Simulation summary

* BaTi₁₀O₂₀ (barium titanium oxide) (P-1, #2), (01-1) facet, outermost layer Ba, subsurface 5 O: r²SCAN+U vertical relaxation of surface barium (negative towards the centre of the slab) -0.48 Å
* A15 Mo3Ga (Pm-3n), (211) surface, ending in Mo over MoGa: r2SCAN meta-GGA vertical relaxation of surface molybdenum (negative towards the centre of the slab) -0.25 Å
* PbSnTe2 (R-3m), (0001) surface, ending in half a plane of Pb over Te: r²SCAN+rVV10 vertical relaxation of surface lead (negative towards the centre of the slab) -0.40 Å
* Ca2Co6P5 (I4/mmm), (103) surface, ending in half a plane of Co over half a plane of P, P, half a plane of Co and P: r2SCAN meta-GGA vertical relaxation of surface cobalt (negative towards the centre of the slab) -0.26 Å